With a calculation of effective masses (r²SCAN on HSE06's structure, without spin-orbit coupling), we obtain for zinc blende magnesium sulfide an energy separation between the CBM and the opposite-spin conduction band edge of 0.00 eV, a splitting between the lowest and next conduction bands at the conduction band minimum of 4.44 eV, a minimum energy spacing between the highest and second-highest valence bands near the band edge of 0.00 eV, a lowest hole effective mass in any crystal direction of 1.58 mₑ, a largest principal effective mass of holes of 1.58 mₑ and a depth of the highest opposite-spin valence state below the valence band maximum of 0.00 eV.

Calculations on gallium antimonide-I with a calculation of effective masses (r²SCAN on HSE06's structure, without spin-orbit coupling) yield an energy separation between the CBM and the opposite-spin conduction band edge of 0.00 eV, a splitting between the lowest and next conduction bands at the conduction band minimum of 2.60 eV, a minimum energy spacing between the highest and second-highest valence bands near the band edge of 0.00 eV, a lowest hole effective mass in any crystal direction of 0.28 mₑ, a largest principal effective mass of holes of 0.28 mₑ and a depth of the highest opposite-spin valence state below the valence band maximum of 0.00 eV. In the lab, it shows a hole mass of 0.4 m_e (approximate).